Crystal	Space group	Functional	Magnetic moment per formula unit [μB]
Mo₃Re	Fm-3m	r²SCAN	0.00
ScHfCo₂	Fm-3m	r²SCAN	1.14